Crystal	Space group	Method	Remark	Shortest anomalous-dispersion wavelength λ_min of a waveguide [nm]
hexagonal Li₂S	P6₃/mmc, #194	MPB, on r2SCAN with the gap of HSE06	-	695
SiO2	P6222	MPB, on r2SCAN with the gap of HSE06	-	880
Tl2HgSnTe4	I-42m	MPB, on r2SCAN with the gap of HSE06	the shortest wavelength that was tried	1959